Computed values

r2SCAN predicts that the amorphous ZrO₂–crystalline Ta₃YN₄ interface (remark: a learned potential made the glass) has a vacuum work function of the separated metal slab of 3.015 eV and a work of separation W_sep without relaxation of 1.846 J/m2.
r2SCAN gives crystalline Ag on amorphous Al2O3 with 2 O/nm² between them (remark: a learned potential made the glass) a vacuum work function of the separated metal slab of 5.504 eV and a work of separation W_sep without relaxation of 1.718 J/m2.
r2SCAN predicts that the amorphous Al₂O₃–crystalline Mo₃Cd interface, interfacial oxygen 4.5 nm⁻² (remark: a learned potential made the glass) has a vacuum work function of the separated metal slab of 4.886 eV and a work of separation W_sep without relaxation of 1.703 J/m2.
r2SCAN predicts that the amorphous HfO₂–crystalline Ta₃TiN₄ interface, interfacial oxygen 4.5 nm⁻² (remark: a learned potential made the glass) has a vacuum work function of the separated metal slab of 6.061 eV.
r2SCAN gives the amorphous ZrO₂–crystalline HfVN₂ interface, interfacial oxygen 4.5 nm⁻² (remark: a learned potential made the glass) a vacuum work function of the separated metal slab of 5.755 eV.
r2SCAN gives the amorphous HfO₂–Re₃Ni interface (remark: a learned potential made the glass) a vacuum work function of the separated metal slab of 4.514 eV and a work of separation W_sep without relaxation of 2.367 J/m2.
r2SCAN predicts that the amorphous ZrO₂–crystalline W₃TaC₄ interface, interfacial oxygen 4.5 nm⁻² (remark: a learned potential made the glass) has a vacuum work function of the separated metal slab of 5.281 eV.
r2SCAN gives the amorphous Al₂O₃–crystalline MoNi interface, interfacial oxygen 7 nm⁻² (remark: a learned potential made the glass) a vacuum work function of the separated metal slab of 5.137 eV and a work of separation W_sep without relaxation of 2.085 J/m2.
r2SCAN gives the amorphous ZrO₂–largely disordered IrZr interface, interfacial oxygen 4.5 nm⁻² (remark: a learned potential made the glass) a vacuum work function of the separated metal slab of 4.213 eV.
r2SCAN predicts that the amorphous ZrO₂–Ag₃W interface (remark: a learned potential made the glass) has a vacuum work function of the separated metal slab of 4.101 eV and a work of separation W_sep without relaxation of 0.850 J/m2.
r2SCAN predicts that the amorphous Al₂O₃–Nb₃Sb interface (remark: a learned potential made the glass) has a vacuum work function of the separated metal slab of 4.14 eV and a work of separation W_sep without relaxation of 0.807 J/m2.
r2SCAN gives the amorphous ZrO₂–largely disordered Ba₃Cu interface (remark: a learned potential made the glass) a vacuum work function of the separated metal slab of 2.385 eV and a work of separation W_sep without relaxation of 3.060 J/m2.
r2SCAN predicts that the amorphous HfO₂–crystalline MoN interface, interfacial oxygen 7 nm⁻² (remark: a learned potential made the glass) has a vacuum work function of the separated metal slab of 6.252 eV.
r2SCAN gives the amorphous HfO₂–largely disordered LuPd interface, interfacial oxygen 4.5 nm⁻² (remark: a learned potential made the glass) a vacuum work function of the separated metal slab of 3.977 eV.
r2SCAN predicts that HfNi on amorphous HfSiO4 (remark: a learned potential made the glass) has a vacuum work function of the separated metal slab of 3.49 eV and a work of separation W_sep without relaxation of 2.53 J/m2.
r2SCAN predicts that the amorphous Al₂O₃–WSi interface (remark: a learned potential made the glass) has a vacuum work function of the separated metal slab of 4.676 eV and a work of separation W_sep without relaxation of 1.249 J/m2.